First-principles data

[MPB, on r²SCAN with the gap of HSE06] Cu3TaTe4 [P-43m]: shortest wavelength with anomalous dispersion in a waveguide = 831 nm
[r²SCAN+U] F6Rb3Ti [P-1]: energy above the hull (EAH) = 0.0 meV/atom, mass density = 3.69 g/cm3
[DFT (r2SCAN)] (111) In2OTi6 surface [Fm-3m], 14.3 Å slab: workfunction = 4.4 eV
[r²SCAN+U+rVV10] CrI3 [R-3]: K_0 = 17 GPa
[r²SCAN+rVV10] AgBi4S7 [Cm]: mean atomic volume = 24 Å³ per atom
[r²SCAN+rVV10] C11H13FN2O5 [P-1]: N 2p PDOS per atom integrated over occupied states = 3.3, N 2p-band center vs. VBM (occupied states) = -5.57 eV, F 2p PDOS per atom integrated over occupied states = 5.3, F 2p-band center vs. VBM (occupied states) = -5.58 eV
[DFT (r2SCAN)] CuNb5 [P4/mmm]: imaginary part of the interband dielectric function at 0.5 eV = 117, imaginary part of the interband dielectric function at 0.75 eV = 73, imaginary part of the interband dielectric function at 1 eV = 53, imaginary part of the interband dielectric function at 1.25 eV = 39, imaginary part of the interband dielectric function at 1.5 eV = 31, imaginary part of the interband dielectric function at 2 eV = 23
[HSE06 with spin–orbit coupling] AsBi3O7 [R3m], holes: Seebeck coefficient (1e+18 cm⁻³ doping, 300 K) = 709 μV K⁻¹, Seebeck coefficient (1e+19 cm⁻³ doping, 300 K) = 510 μV K⁻¹, Seebeck coefficient (1e+20 cm⁻³ doping, 300 K) = 313 μV K⁻¹, Seebeck coefficient (1e+21 cm⁻³ doping, 300 K) = 125 μV K⁻¹
[SevenNet-l3i5 (machine-learned potential)] BeMg3Se2Te2 [Pmm2]: ΔE_f = -0.9 eV atom⁻¹
[DFT (r2SCAN)] ScAl(BO3)2 [R-3]: κ_ph,a (300 K, r2SCAN BTE) = 22.80 W m-1 K-1, BTE-calculated b-direction phonon thermal conductivity κ_ph at 300 K in r2SCAN = 22.80 W m-1 K-1, phonon thermal conductivity along the c axis at 300 K from r2SCAN Boltzmann transport calculations = 19.77 W m-1 K-1, Λ at κ_cum/κ_L = 0.5 (r2SCAN phonon BTE, 300 K) = 44.8 nm, isotopically pure average lattice thermal conductivity at 300 K (r2SCAN, BTE) = 21.98 W m-1 K-1, Γ_4ph/Γ_total of heat-carrying phonons at 300 K (r2SCAN, BTE) = 3.0 %
[DFT (r2SCAN)] (11-20) PPtY surface [P-6m2], 12.2 Å slab: calculated band-gap energy = 0.0 eV
[r²SCAN with spin–orbit coupling] GaGeLiO4 [R-3]: valence-band spin splitting = 0.00 meV, spin-splitting coefficient α_VB = 0.00 eV Å, energy separation of the spin-split conduction bands = 0.00 meV, linear spin-splitting coefficient of the conduction band = 0.00 eV Å
[r²SCAN+rVV10] Cu2P2Th [P-3m1]: mass density = 7.82 g/cm3, decomposition energy ΔE_d (compound minus competing phases) = 37 meV/atom, E_coh per atom = 5.21 eV atom⁻¹
[AM05] As3Ga4InSb2 [R3m] (remark: doubtful: it includes the strain energy of another functional's geometry): ΔE_f = -0.2 eV atom⁻¹
[r²SCAN+rVV10 shifted to the HSE06 gap] CsRbSSiTe2 [C2/m]: lowest photon energy with direct absorption coefficient α_dir ≥ 1 μm⁻¹ = 3.21 eV, calculated absorption onset energy minus bandgap = 0.41 eV, lowest photon energy with direct absorption coefficient α_dir ≥ 10 μm⁻¹ = 3.43 eV, direct absorption coefficient at 589 nm = 0.00 per μm, theoretical maximum power conversion efficiency of a 0.5 μm thick solar cell from direct absorption = 2.8 %
[r²SCAN shifted to the HSE06 gap] CuKPdS5 [P2_1/m]: calculated absorption onset energy minus bandgap = 0.09 eV, lowest photon energy with direct absorption coefficient α_dir ≥ 10 μm⁻¹ = 2.13 eV, direct absorption coefficient at 589 nm = 6.4 per μm, theoretical maximum power conversion efficiency of a 0.5 μm thick solar cell from direct absorption = 20.0 %